Calculated properties

compound & symmetry & theory & remark & result \\
\hline
monoclinic VZnCd$_2$Al$_3$ & C2/m & SevenNet-l3i5 (machine-learned potential) & - & unit cell volume 253.8 Å³; number of atoms in the cell 14 \\
tetragonal FeRu$_2$Rh$_9$ & P4/mmm & DFT-r2SCAN & - & cell volume (12 atoms) 163.2 Å³; volume per atom 13.60 Å³ \\
rock-salt ZrC & Fm$\bar{3}$m & DFT-r2SCAN & - & volume of the conventional unit cell 104.6 Å³; number of formula units Z 4; volume per atom 13.07 Å³ \\
trigonal Tl$_2$SnSb$_2$S$_6$ & P$\bar{3}$ & r2SCAN+rVV10 & - & conventional cell volume 294.7 Å³; number of formula units Z 1 \\
monoclinic ordered Sn$_{0.5}$Ge$_{0.5}$Pb$_2$ & Cm & DFT-PBEsol & - & volume of the unit cell (12 atoms) 437.3 Å³ \\
α-ThC$_2$ & C2/c & B3LYP & - & cell volume (12 atoms) 194.2 Å³ \\
La2MgPtO6 & P21/c & r2SCAN+rVV10 & - & volume of the conventional unit cell 246.8 Å³; number of atoms in the cell 20; volume per atom 12.34 Å³ \\
orthorhombic Li$_2$CaAg & Pnna & DFT-r2SCAN & - & conventional cell volume 364.0 Å³; number of atoms in the cell 16; volume per atom 22.75 Å³ \\
B2 ScRu & Pm$\bar{3}$m & DFT-PBEsol & - & unit cell volume 31.84 Å³; number of formula units Z 1; volume per atom 15.92 Å³ \\
rhombohedral Fe$_3$CuSi$_4$ & R3 & DFT-HSE06 & doubtful & unit-cell volume (hexagonal axes) 268.8 Å³; number of atoms in the cell 24 \\
tetragonal Be$_4$CdTe$_5$ & I$\bar{4}$m2 & GFN1-xTB (tight binding) & - & cell volume V 472.9 Å³; number of atoms in the cell 20 \\
orthorhombic Li$_2$GeSeS$_2$ & Cmc2$_1$ & r2SCAN+rVV10 & - & volume of the conventional unit cell 508.6 Å³; number of atoms in the cell 24 \\
tetragonal Zr$_5$Ni$_2$Pd & P$\bar{4}$m2 & SevenNet-0 (machine-learned potential) & - & unit cell volume 146.8 Å³; number of atoms in the cell 8 \\
trigonal Ti$_3$Ru$_3$C$_2$N$_4$ & P3m1 & DFT-r2SCAN & - & unit cell volume 120.7 Å³; number of formula units Z 1 \\
monoclinic Y$_3$Te$_2$Se$_2$ & C2/m & r2SCAN+rVV10 & - & unit-cell volume 420.7 Å³; number of formula units Z 2 \\
tetragonal Ti$_3$PdZn$_4$ & P4/mmm & DFT-r2SCAN & - & unit cell volume 120.3 Å³; number of atoms in the cell 8 \\
orthorhombic AgIn & Imma & PET-MAD-S 1.6 (machine-learned potential) & doubtful: it relaxed to a cell whose proportions differ from the given one's by over 8% & volume of the conventional unit cell 328.9 Å³; number of atoms in the cell 16 \\
cubic perovskite SrFeO3 & Pm-3m & CHGNet 0.3.0 (machine-learned potential) & - & conventional cell volume 60.00 Å³; number of formula units Z 1 \\
Ti2Cd & I4/mmm & DFT-r2SCAN & - & unit cell volume (6 atoms) 109.0 Å³ \\
CaB$_2$O$_4$(I) & - & r2SCANh & - & cell volume V (Z = 4) 306.3 Å³; volume per atom 10.94 Å³ \\
triclinic TlGa$_2$AsSe$_6$ & P1 & r2SCAN+rVV10 & - & volume of the unit cell 266.4 Å³; number of formula units Z 1 \\
ReB2-type WB$_2$ & - & DFT-r2SCAN & - & cell volume 57.31 Å³; number of formula units Z 2 \\
CsRbPtCl6 & F-43m & r2SCAN+SOC & - & volume of the unit cell 1053 Å³; number of atoms in the cell 36; volume per atom 29.26 Å³ \\
cubic LaMgCuIn & F$\bar{4}$3m & DFT-r2SCAN & - & unit cell volume (Z = 4) 376.3 Å³ \\